Computed values

When NaGeB3 (R-3m) is calculated with PBEsol's harmonic phonons, and in part a learned potential's expansion of a structure that it relaxed and DFT didn't, the zero-point shift of the gap is -238 meV, the shift of the gap at 300 K from the static crystal's is -325 meV and the change of the gap with temperature near 300 K is -0.522 meV/K.